Computed values

trigonal Te (No. 154)
functional: rVV10
volume of the unit cell (3 atoms): 105.7 Å³

orthorhombic rubidium sodium hafnium telluride (Rb2Na2HfTe4) (No. 21)
functional: rev-vdW-DF2
volume of the unit cell (18 atoms): 742.1 Å³
volume per atom: 41.23 Å³

rhombohedral ZnIn4P4S (No. 160)
functional: PET-OMat-S (machine-learned potential)
volume of the unit cell (hexagonal axes, 30 atoms): 761.7 Å³
volume per atom: 25.39 Å³

hexagonal cobalt aluminum silicide (CoAl6Si2) (No. 189)
functional: r²SCAN
volume of the unit cell: 136.0 Å³
number of formula units Z: 1

monoclinic indium aluminum selenide (In3AlSe6) (No. 8)
functional: HSE06+D3(BJ)
volume of the unit cell: 492.5 Å³
number of formula units Z: 2

tetragonal strontium europium silicide (SrEuSi4) (No. 119)
functional: r²SCAN
volume of the unit cell: 261.2 Å³
number of atoms in the cell: 12
volume per atom: 21.77 Å³

D019 Mn3Ga (No. 194)
functional: r²SCAN
volume of the unit cell (Z = 2): 116.2 Å³

trigonal barium indium aluminum germanide (BaInAlGe2) (No. 156)
functional: PET-OMat-S (machine-learned potential)
volume of the unit cell: 138.1 Å³
number of atoms in the cell: 5
volume per atom: 27.61 Å³